Computed values

Compound; Space group; Theory; Remark; Total-energy difference E − E(ordered Pm3̄) [meV per atom]
Cr₆SnSi; P3, trigonal; SCAN+rVV10; doubtful: it includes the strain energy of another functional's geometry; -1.430